First-principles data

PET-OMAD-S (machine-learned potential) run on SrO2 (space group I4/mmm) finished: cell volume = 81.88 Å³, number of formula units Z = 2, volume per atom = 13.65 Å³
r²SCAN run on zinc-blende BP (space group F-43m) finished: cell volume (Z = 4) = 93.08 Å³, volume per atom = 11.64 Å³
GGA-PBEsol run on rhombohedral AlSc2Ga2N5 (space group #166) finished: cell volume (hexagonal axes) = 297.6 Å³, number of atoms in the cell = 30, volume per atom = 9.920 Å³
GGA-PBEsol run on KSe (space group P-6m2) finished: cell volume (4 atoms) = 132.8 Å³
r²SCAN run on rhombohedral Ba12IrAu6 (space group #148) finished: cell volume (hexagonal axes, Z = 3) = 2450 Å³
r²SCAN run on rhombohedral RuCo (space group #166) finished: cell volume (hexagonal axes) = 74.74 Å³, number of atoms in the cell = 6
r²SCAN run on monoclinic FeCo2Si2 (space group #12) finished: cell volume (20 atoms) = 212.4 Å³
LDA+U run on rhombohedral U2S3OCl4 (space group #160) finished: cell volume (hexagonal axes, Z = 3) = 727.6 Å³
r²SCAN+rVV10 run on trigonal W2Mo2SSe7 (space group #156) finished: cell volume = 243.8 Å³, number of formula units Z = 1
GGA-PBE run on trigonal YLiOS (space group #156) finished: cell volume = 71.60 Å³, number of atoms in the cell = 4
SCAN run on tetragonal AlGaP2 (space group #115) finished: cell volume = 81.96 Å³, number of formula units Z = 1
r²SCAN run on trigonal LiMgPd2In2 (space group #164) finished: cell volume (Z = 1) = 102.1 Å³, volume per atom = 17.02 Å³
MACE-MPA-0 (machine-learned potential) run on hexagonal ScRe6Ge6 (space group #191) finished: cell volume = 207.9 Å³, number of formula units Z = 1
r²SCAN+rVV10 run on LiBa2PaS5 (space group Cmc21) finished: cell volume = 942.5 Å³, number of formula units Z = 4
GGA-PBEsol run on HfO2 (space group Pbcn) finished: cell volume (12 atoms) = 145.8 Å³
r²SCAN run on monoclinic La2Ag2Zn3 (space group #12) finished: cell volume = 306.0 Å³, number of formula units Z = 2, volume per atom = 21.86 Å³
r²SCAN run on orthorhombic ZnO (space group #63) finished: cell volume = 167.0 Å³, number of atoms in the cell = 16
PBE+D3(BJ) run on monoclinic YLuCl6 (space group #5) finished: cell volume (16 atoms) = 471.9 Å³
HSE run on tetragonal Li2NiSi2 (space group #141) finished: cell volume (Z = 8) = 646.4 Å³, volume per atom = 16.16 Å³
r²SCAN run on tetragonal SmZn2Al2 (space group #139) finished: cell volume = 185.8 Å³, number of atoms in the cell = 10
GGA-PBEsol run on orthorhombic V3WRu2 (space group #65) finished: cell volume = 323.1 Å³, number of atoms in the cell = 24, volume per atom = 13.46 Å³
GGA-PBEsol run on tetragonal Ti4CN (space group #119) finished: cell volume (12 atoms) = 152.3 Å³
LAK run on rutile-type CoF2 finished: cell volume (6 atoms) = 71.10 Å³
PET-OMat-S (machine-learned potential) run on LaYO3 (space group P3m1) finished: cell volume (Z = 1) = 76.06 Å³, volume per atom = 15.21 Å³